DFT results

Meep, on r²SCAN with the gap of HSE06 gives tetragonal Ru2Ba5KH12OF (space group P4/m, tetragonal) a 193 nm extinction ratio as a wire-grid polarizer of 39.8 dB and an optical transmission through the wire-grid polarizer (WGP) at 193 nm of 28 %.